Calculated properties

compound  space group  method  remark  magnetic moment [μB per formula unit]
LuFeSi  P-62m  r²SCAN  another spin order may be lower  2.75
AgBi11Ta4O28  P1  r²SCAN  -  0.00
RuSF  P3m1  GGA-PBEsol  -  0.41
Ni5H  I4/m  r²SCAN  -  3.17
Cr3Fe5  Cmmm  mBEEF  doubtful; another spin order may be lower  5.49
MgPtSi  Pnma  r²SCAN  -  0.00
Ba2HOI  Cmme  r2SCAN+rVV10  -  0.00
In3Zr8N9  R-3m  r²SCAN  -  0.00
AlVO4  P21/c  r²SCAN  -  0.00
RbCuInF6  P312  MS-B86bl  another spin order may be lower  1.00
Hg3W8S16  P-3m1  r²SCAN  -  0.00
PdBr2  P21/c  r2SCAN+rVV10  -  0.00
Ag2NiGeO4  P2/m  r2SCAN+U  -  0.00
K3MnCu2F9  P4/mmm  PBE+U  another spin order may be lower  3.0
PdP  P63/mmc  r²SCAN  -  0.00
SrInP  P4/nmm  r²SCAN  -  0.00
Rb2NaAlSb2  Ibam  GGA-PBE  -  0.00
HfCo4Zn  F-43m  r²SCAN  -  5.66
LiBaPd  P4/nmm  r²SCAN  -  0.00
Nb3Te4  Pm-3m  GGA-PBEsol  -  0.00
ZnNiFe4O8  R3m  r2SCAN+U  -  12.00
C16H28CuN2O2  C2/c  r2SCAN+D3(BJ)  another spin order may be lower  1.00
MgV3O8  P21/c  r2SCAN+U  the magnetic order is undecided  1.00
VCuZn  I4mm  r²SCAN  -  0.00